First-principles data

r²SCAN+rVV10 predicts that cubic SiGe(110) with an orthorhombic PdSe2(001) overlayer has a work of separation W_sep of 0.88 J m⁻² and a minimum distance across the interface d_min of 2.31 Å.
r²SCAN+rVV10 with HSE06 band edges gives matlockite-type BaHCl(001) with a cubic BaTe(100) overlayer a hole barrier from BaTe into BaHCl of 1.89 eV and an electron barrier from BaHCl into BaTe of -0.501 eV.
r²SCAN+rVV10 gives Ba2SrSnN (P4/mmm) a worst-axis ρ0λ of 28.6 ×10⁻¹⁶ Ω m² and a current spin polarisation P of -63 %.
DFT (r2SCAN) gives monoclinic CCa2Co2Ge2 (C2/m) a 11 component of the elastic stiffness tensor in Voigt notation of 161 GPa, a 12 component of the elastic stiffness tensor in Voigt notation of 28.5 GPa, a 13 component of the elastic stiffness tensor in Voigt notation of 43.4 GPa, a 22 component of the elastic stiffness tensor in Voigt notation of 178 GPa, a 23 component of the elastic stiffness tensor in Voigt notation of 58.0 GPa and a 33 component of the elastic stiffness tensor in Voigt notation of 134 GPa.
DFT (r2SCAN) gives monoclinic Ca3K2O10Si3 (C2/c) a modulus of rigidity (G) of 50.8 GPa, an elastic modulus (E) of 126 GPa, a negative ratio of transverse to axial strain of 0.24, a ρ_calc of 3.10 g/cm³, a bulk modulus of elasticity of 79.3 GPa and a universal elastic anisotropy (AU) of 0.42.
DFT (r2SCAN) gives tetragonal GeSi2 (I-4m2) ((001) biaxial strain, ε = -3%) a lowest zone-centre optic mode frequency (negative when imaginary) of 102.1 cm⁻¹, an orientation-averaged phonon thermal conductivity at 300 K of 83.05 W/(m K), a κL (⊥ c, 300 K) of 86.80 W/(m K) and a directionally averaged lattice thermal conductivity at 300 K without isotope scattering of 94.92 W/(m K).
BEEF-vdW gives tetragonal GeLaZn3 (I4mm) a density of states N(E) averaged over approximately EF ± 0.2 eV of 0.270 states/eV per atom.
DFT (r2SCAN) gives monoclinic AgBa2Pd (P2_1/m) an E_form of -0.43 eV per atom.
r²SCAN+rVV10 shifted to the HSE06 gap gives triclinic Au2Br5Li (P1) a computed absorption onset relative to the band gap of 0.00 eV, a lowest photon energy with direct absorption coefficient α_dir ≥ 10 μm⁻¹ of 1.33 eV, a direct absorption coefficient at 589 nm of 27 per μm and an ideal solar cell efficiency for a 0.5 μm thick absorber with direct absorption only of 33.1 %.
MACE-MPA-0 (machine-learned potential) gives rhombohedral GeSi5Sn4 (R3m) (under 1 GPa) a lowest zone-centre optic mode frequency (negative when imaginary) of 36.97 cm⁻¹.
hybrid DFT (HSE06) predicts that delafossite AgCrO2 (R-3m) has a max abs(m) in Cr atomic spheres of 2.49 Bohr magnetons.
r²SCAN+U predicts that orthorhombic BiFeO7Y2 (Imma) (remark: has imaginary modes) has a phonon ω_min (imaginary modes negative) of -66 cm⁻¹ and a largest phonon frequency in the Brillouin zone of 691 cm⁻¹.
MS0 gives monoclinic Cu2InO4Sc (P2/m) a computed Eg (direct) of 1.596 eV.
phonons at Γ and the response to a field (r²SCAN+rVV10) predicts that rhombohedral Cs2NaPt3RhTe6 (R-3m) (temperature: 300, bands: hse06, carriers: holes, doping: 19) has a zero-frequency dielectric constant ε(0) given to AMSET of 12.8 and an effective phonon energy for polar optical scattering of 12 meV.
DFT (r2SCAN) gives interfacial Al occupying an Ga-or-In site in the TiN(001)/In0.5Ga0.5As(001) contact (1.44×10¹⁴ atoms/cm²) (remark: the Fermi level reaches a band edge; an idealized interface; this method failed its lab check on Si and Ge) an electron Schottky barrier height of -0.26 eV and a Schottky barrier height for holes of 0.55 eV.
GFN1-xTB (tight binding) gives rhombohedral GeSi3 (R-3) ((0001) biaxial strain, ε = -0.5%) a computed energy band gap of 0.00 eV.